Crystal	Space group	System	Method	Result	experiment
Ba9PdPt3	#11	-	r2SCAN meta-GGA	energy above hull 53 meV/atom; cohesive energy 3.60 eV/atom; states at Fermi level 0.65 per eV per atom; unenhanced Sommerfeld coefficient 20.0 mJ/(mol K²); density 5.48 g/cm³; formation energy with spin-orbit coupling -0.530 eV/atom	-
RuPd	R-3m	-	PBEsol+DMFT	electronic heat capacity coefficient γ 7.462 mJ/(mol K²)	-
LaScS2	#166	-	r2SCAN meta-GGA	energy above hull 43 meV/atom; cohesive energy 5.70 eV/atom; states at Fermi level 0.46 per eV per atom; unenhanced Sommerfeld coefficient 4.36 mJ/(mol K²); density 4.83 g/cm³	-
CdAlBiS	#160	-	r2SCAN meta-GGA	entropy at 298.15 K 148.64 J/(mol K)	-
Sc4NS3	Cmmm	-	r2SCAN meta-GGA	energy above hull 71 meV/atom; cohesive energy 5.79 eV/atom; states at Fermi level 0.37 per eV per atom; unenhanced Sommerfeld coefficient 7.04 mJ/(mol K²); density 3.73 g/cm³	-
B2 CoBe	-	-	PBEsol, harmonic, at constant volume	harmonic heat capacity at 298 K by PBEsol 38.2 J/(mol K)	-
V5Cr5P6	Amm2	-	r2SCAN meta-GGA	energy above hull 94 meV/atom; cohesive energy 4.41 eV/atom; states at Fermi level 0.63 per eV per atom; unenhanced Sommerfeld coefficient 23.7 mJ/(mol K²); density 6.05 g/cm³	-
La4Cu	#87	-	PBEsol, harmonic, at constant volume	harmonic heat capacity at 298 K by PBEsol 123.5 J/(mol K)	-
Ca3LaGa4	#123	-	r2SCAN meta-GGA	energy above hull 79 meV/atom; cohesive energy 3.21 eV/atom; states at Fermi level 0.57 per eV per atom; unenhanced Sommerfeld coefficient 10.80 mJ/(mol K²); density 4.46 g/cm³	-
ScFe4As2	#136	-	PBEsol+DMFT	electronic heat capacity coefficient γ 51.478 mJ/(mol K²)	-
LaY5Sb6	#12	-	r2SCAN+rVV10	energy above hull 8 meV/atom; cohesive energy 4.98 eV/atom; states at Fermi level 0.11 per eV per atom; unenhanced Sommerfeld coefficient 3.1 mJ/(mol K²); density 5.98 g/cm³; formation energy with spin-orbit coupling -1.418 eV/atom	-
Sr2PdSn2O8	#12	-	r2SCAN meta-GGA	isochoric heat capacity (50 K) 40 J/(mol K); isochoric heat capacity (100 K) 104 J/(mol K); isochoric heat capacity (200 K) 199 J/(mol K); isochoric heat capacity (298 K) 251 J/(mol K); isochoric heat capacity (600 K) 302 J/(mol K); isochoric heat capacity (1000 K) 316 J/(mol K)	-
NbWMoSe6	#156	-	PBEsol+DMFT	electronic heat capacity coefficient γ 7.875 mJ/(mol K²)	-
Co2FeO4	Imma	-	r2SCAN+U	isochoric heat capacity (50 K) 11.2 J/(mol K); isochoric heat capacity (100 K) 41.3 J/(mol K); isochoric heat capacity (200 K) 97.3 J/(mol K); isochoric heat capacity (298 K) 129.5 J/(mol K); isochoric heat capacity (600 K) 161.0 J/(mol K); isochoric heat capacity (1000 K) 169.4 J/(mol K)	Co2FeO4 (spinel, Fd-3m): heat capacity = 34.27 cal/(mol K) (298 K)
TiPtS2Se2	#156	uniaxially strained by -3% along [1-100]	PBEsol+DMFT	electronic heat capacity coefficient γ 0.684 mJ/(mol K²)	-
CoIr4Al5	#123	-	r2SCAN meta-GGA	energy above hull 6 meV/atom; cohesive energy 6.07 eV/atom; states at Fermi level 0.16 per eV per atom; unenhanced Sommerfeld coefficient 3.7 mJ/(mol K²); density 12.27 g/cm³; formation energy with spin-orbit coupling -0.927 eV/atom	-